1. Co5Fe3 [R-3m]: r2SCAN + spin-orbit coupling magnetic anisotropy constant -0.50 MJ/m³, magnetic anisotropy energy -0.035 meV per magnetic atom, spin magnetisation 2.33 T
2. Pt4NbSSe9 [P3m1]: PET-MAD-S 1.6 (machine-learned potential) (remark: doubtful: it includes the strain energy of another functional's geometry) formation energy -0.57 eV/atom
3. Au4Cu3Ni2 [C2/m]: DFT-r2SCAN volume 13.9 Å³/atom
4. Ru3Nb2Si2 [R3m]: r2SCAN + spin-orbit coupling (remark: The undoped crystal's own electrons and holes change the coefficient by 10 μV/K or more up to 10¹⁸ per cm³ at 300 K, up to 10²⁰ at 600 K and up to 10²⁰ at 900 K, and the second set's often at heavier doping and lower temperature too. Those values, of which some even have their sign reversed, hang on the gap, and on giving electrons and holes the same relaxation time. HSE06 gives these bands a gap of 0.65 eV) undoped Seebeck coefficient (300 K) -179 μV/K, undoped Seebeck coefficient (600 K) -107 μV/K, undoped Seebeck coefficient (900 K) -85 μV/K
5. SrPb2Ge2O7 [R-3c]: DFT-HSE06 calculated band gap 4.48 eV
6. ScRhPdCu [Pmmm]: DFT-PBEsol bulk modulus 169 GPa
7. MgCu2-type Al2Tm: DFT-r2SCAN states at the Fermi level 0.61 per eV per atom
8. InBiSe2 [R-3m]: r2SCAN+rVV10 volume 28.1 Å³/atom
9. Ag2BaSbAs [P4/nmm]: r2SCAN+rVV10 absorption of a small sphere in water (400 to 700 nm) 15 μm²/μm³, absorption of a small sphere in water (700 to 1350 nm) 14 μm²/μm³
10. NiSrC2 [Amm2], at a temperature of 600 K: DFT-r2SCAN frequency below which heat is carried (50%) 91 cm-1, frequency below which heat is carried (90%) 203 cm-1
11. TmOI [P4/nmm], Eu_Tm: r2SCAN+rVV10 with HSE06 band edges emission width at 300 K (electron capture at charge 0) 0.41 eV
12. Al2Ag2TeSe3 [C2], V_Se, multiplicity 4, Wyckoff letter c, fractional position 0.25, 0.27, 0.71: DD-RSH-CAM transition level above valence band (+2/0) 0.94 eV, transition level below conduction band (+2/0) 1.77 eV, transition level above valence band (0/-1) 2.11 eV, transition level below conduction band (0/-1) 0.60 eV
13. Ca2Ga0.214Al1.786O5 [Ima2], disordered solid solution: DFT-r2SCAN formation energy -3.23 eV/atom
14. Cu2Tl3Br6 [I4/mmm]: DFT-r2SCAN magnetic moment 0.03 μB/atom
15. Mg3BN3 [P4/mmm], holes: HSE06 + spin-orbit coupling Seebeck coefficient at 300 K (doping 1e+18 per cm³) 700 μV/K, Seebeck coefficient at 300 K (doping 1e+19 per cm³) 502 μV/K, Seebeck coefficient at 300 K (doping 1e+20 per cm³) 304 μV/K, Seebeck coefficient at 300 K (doping 1e+21 per cm³) 115 μV/K
16. GdDyZn2As2O2 [P4mm]: DFT-r2SCAN electron mass (in the ab plane) 0.30 m_e, electron mass (along c) 1.2 m_e